GGA-PBEsol gives the lanthanum copper oxide LaCu3O4 (space group Pm-3n, #223) a net magnetic moment of 0.00 μB per formula unit.
GGA-PBEsol gives intermetallic YInSn2 (space group P4/mmm, #123) a net magnetic moment of 0.00 μB per formula unit.
r2SCAN+rVV10 predicts that Cu2CdSiSe4 (space group I-42m, #121) has a net magnetic moment of 0.00 μB per formula unit.
r²SCAN gives Sr3PbNiO6 (space group R-3c) a net magnetic moment of 0.00 μB per formula unit.
r²SCAN gives Co8N (space group Fm-3m) a net magnetic moment of 13.44 μB per formula unit.
r2SCAN+U gives the calcium bismuth cobalt oxide Ca24BiCo5O36 (space group P-3, #147) (remark: the magnetic order is undecided) a net magnetic moment of 0.00 μB per formula unit.
r²SCAN predicts that the sodium indium oxide NaInO2 (space group R-3m, #166) has a net magnetic moment of 0.00 μB per formula unit.
GAM gives BaRuAsO6 (space group P312, #149) (remark: not the ground state) a net magnetic moment of 2.99 μB per formula unit.